{"formula": "In2AgLa6", "sg": "P-62m, No. 189", "xc": "r²SCAN", "conventional cell volume (9 atoms) [Å³]": 295.1}
{"formula": "Y3Pt", "sg": "Pnma", "xc": "r²SCAN", "conventional cell volume [Å³]": 447.0, "number of formula units Z": 4}
{"formula": "Au5Ba6Ge", "sg": "Cmmm, No. 65", "xc": "r²SCAN", "conventional cell volume [Å³]": 769.4, "number of formula units Z": 2, "volume per atom [Å³]": 32.06}
{"formula": "AlRu5W2", "sg": "Amm2, No. 38", "xc": "GGA-PBEsol", "conventional cell volume (16 atoms) [Å³]": 223.4}